GaCa<sub>4</sub>Si<sub>3</sub> in Pmm2 | DFT-r2SCAN | net magnetic moment: 0.00 μB per formula unit
η-Mn3N2 in I4/mmm | r2SCAN+rVV10 | net magnetic moment: 0.00 μB per formula unit
Hf<sub>3</sub>O<sub>5</sub> in Cc | DFT-r2SCAN (remark: the magnetic order is undecided) | net magnetic moment: 0.30 μB per formula unit
ScTiFe3Si in P63mc | DFT-r2SCAN | net magnetic moment: 4.13 μB per formula unit
Co2MnFe3O8 in R-3m | DFT-r2SCAN (remark: another spin order may be lower) | net magnetic moment: 12.68 μB per formula unit
ScCa<sub>4</sub>AsS<sub>4</sub> in P4/nmm | DFT-r2SCAN | net magnetic moment: 0.00 μB per formula unit
Fe<sub>4</sub>STe<sub>3</sub> in I4mm | r2SCAN+rVV10 (remark: another spin order may be lower) | net magnetic moment: 9.61 μB per formula unit
Ni<sub>8</sub>IrCoNb<sub>2</sub> in P-4m2 | DFT-PBEsol (remark: doubtful: two programs disagree under PBEsol; another spin order may be lower) | net magnetic moment: 2.89 μB per formula unit
Zn<sub>6</sub>Rh<sub>5</sub>Mn in Immm | DFT-r2SCAN | net magnetic moment: 0.00 μB per formula unit
V<sub>2</sub>Ti<sub>3</sub>P<sub>3</sub> in P6<sub>3</sub>/mcm | DFT-r2SCAN | net magnetic moment: 0.00 μB per formula unit
Ga<sub>3</sub>ScO<sub>6</sub> in R3 | DFT-r2SCAN | net magnetic moment: 0.00 μB per formula unit
Cu<sub>4</sub>Ac<sub>3</sub>Ge<sub>4</sub> in Immm | DFT-r2SCAN | net magnetic moment: 0.00 μB per formula unit
Sc<sub>2</sub>PbRb<sub>3</sub>O<sub>4</sub> in P1 | r2SCAN+rVV10 | net magnetic moment: 0.00 μB per formula unit
CoSc<sub>3</sub> in Pnma | DFT-r2SCAN | net magnetic moment: 0.00 μB per formula unit
MnGaGe in P4/nmm | DFT-r2SCAN (remark: other calculations of this phase find no net moment) | net magnetic moment: 2.35 μB per formula unit
C<sub>5</sub>H<sub>6</sub>CoO<sub>4</sub> in P2/c | r2SCAN+rVV10 | net magnetic moment: 0.00 μB per formula unit
PdCo<sub>4</sub> in Immm | DFT-PBEsol (remark: another spin order may be lower) | net magnetic moment: 7.05 μB per formula unit
Fe4PtPd3 in P4/mmm | DFT-HSE06 | net magnetic moment: 14.62 μB per formula unit
MnO (manganous oxide) in R-3m | DFT-HSE06 | net magnetic moment: 0.00 μB per formula unit
Ba2LaRuO6 in P-1 | M05-2X (remark: another spin order may be lower) | net magnetic moment: 3.0 μB per formula unit
NiCoFe<sub>2</sub> in R3m | LDA (VWN) (remark: another spin order may be lower) | net magnetic moment: 7.14 μB per formula unit
VBe2 in Fd-3m | DFT-r2SCAN | net magnetic moment: 0.00 μB per formula unit
Hf<sub>5</sub>K<sub>4</sub>O<sub>12</sub> in P-3m1 | DFT-HSE06 | net magnetic moment: 0.00 μB per formula unit
TiZrS<sub>2</sub> in P-6m2 | DFT-r2SCAN | net magnetic moment: 0.00 μB per formula unit
PdCeSb in P6<sub>3</sub>/mmc | DFT-HSE06 (remark: other calculations of this phase find no net moment) | net magnetic moment: 1.03 μB per formula unit
Pb<sub>2</sub>Na<sub>2</sub>O<sub>3</sub> in C2/c | DFT-r2SCAN | net magnetic moment: 0.00 μB per formula unit
alpha-dilithium oxide | r2SCAN+rVV10 | net magnetic moment: 0.00 μB per formula unit
Ta<sub>4</sub>Pb<sub>3</sub>O<sub>13</sub> in R3m | DFT-r2SCAN | net magnetic moment: 0.00 μB per formula unit
CoNiMn<sub>2</sub> in Pmm2 | SCAN (remark: another spin order may be lower) | net magnetic moment: 8.33 μB per formula unit
SmSI in R-3m | DFT-PBE (remark: 4f moments left out) | net magnetic moment: 0.00 μB per formula unit
CdCeCsSe<sub>3</sub> in Cmcm | HSE06+D3 (remark: in its own antiferromagnetic order) | net magnetic moment: 0.00 μB per formula unit
Sb8Se3S9 in P-1 | r2SCAN+rVV10 | net magnetic moment: 0.00 μB per formula unit